First-principles data

We ran PET-OMAD-S (machine-learned potential) on Ba2ZrTiO6 (space group P4/mmm) and found that its unit-cell volume (10 atoms) is 135.7 Å³ and its volume per atom is 13.57 Å³.
When ScTi2Ir2B2 (space group Cmmm) is calculated with r2SCAN, the volume of the conventional unit cell is 176.3 Å³ and the number of atoms in the cell is 14.
When sodium hydroxide (space group Pbcm) is calculated with r2SCAN, the volume of the conventional unit cell (Z = 4) is 113.6 Å³ and the volume per atom is 9.470 Å³.
We ran PBEsol on PbCdS2 (space group Cm) and found that its unit-cell volume (32 atoms) is 897.0 Å³.
When Li2TaNbSe6 (space group R3) is calculated with PBE, the conventional cell volume (hexagonal axes) is 688.4 Å³ and the number of formula units Z is 3.
When Cu2InSi (space group P21/m) is calculated with PBEsol, the conventional cell volume (8 atoms) is 122.5 Å³.
We ran MACE-MPA-0 (machine-learned potential) on Ce2AuP2O (space group C2/m) and found that its unit-cell volume is 473.9 Å³ and its number of formula units Z is 4.
When NbIr4Al5 (space group P4/mmm) is calculated with r2SCAN, the unit cell volume is 140.5 Å³ and the number of formula units Z is 1.
We ran LDA on ScYPtGa (space group Amm2) and found that its unit cell volume (8 atoms) is 158.2 Å³.
When Rb2LaYTe4 (space group P2/m) is calculated with r²SCAN+D3(BJ)-ATM, the volume of the unit cell (8 atoms) is 310.5 Å³.
When Tl3CuNb2Se12 (space group P21/c) is calculated with r²SCAN+rVV10, the unit cell volume is 1902 Å³ and the number of formula units Z is 4.
When Pd4GeSi3 (space group R3) is calculated with PET-OMat-S (machine-learned potential), the conventional cell volume (hexagonal axes) is 359.8 Å³ and the number of atoms in the cell is 24.
When Zn5Ni24FeO30 (space group C2/m) is calculated with r²SCAN+U, the unit-cell volume (Z = 2) is 1114 Å³.
We ran SG4 on Ag2HgSnSe4 (space group I-42m) and found that its volume of the conventional unit cell (Z = 2) is 438.0 Å³.
When Sr3Al2P4 (space group C2/c) is calculated with r2SCAN, the volume of the unit cell (Z = 4) is 897.8 Å³.
When Mg2PtAg (space group Fm-3m) is calculated with EAM (force field), the conventional cell volume is 296.2 Å³ and the number of formula units Z is 4.
We ran r²SCAN+D3 on B20 PtAl (space group P213) and found that its volume of the conventional unit cell is 114.4 Å³, its number of formula units Z is 4 and its volume per atom is 14.30 Å³.
We ran r2SCAN on Y5In4 (space group P63/mcm) and found that its volume of the unit cell (18 atoms) is 499.7 Å³ and its volume per atom is 27.76 Å³.
We ran SevenNet-0 (machine-learned potential) on SrCaTi2O6 (space group Imm2) and found that its cell volume V is 238.7 Å³ and its number of atoms in the cell is 20.
We ran rigid-ion Morse (force field) on BaSr2Ca2O5 (space group C2/m) and found that its conventional cell volume is 324.9 Å³ and its number of formula units Z is 2.
When orthorhombic chromium monoboride is calculated with r2SCAN, the unit-cell volume is 65.81 Å³, the number of atoms in the cell is 8 and the volume per atom is 8.227 Å³.
When FeB-type thorium monosilicide is calculated with LDA, the volume of the unit cell is 185.0 Å³ and the number of atoms in the cell is 8.
We ran PET-OMat-S (machine-learned potential) on ScHf3N4 (space group Pm-3m) and found that its unit cell volume is 92.68 Å³ and its number of formula units Z is 1.
We ran r2SCAN on Mn6InGa3Al2 (space group Cm) and found that its volume of the unit cell is 342.7 Å³ and its number of formula units Z is 2.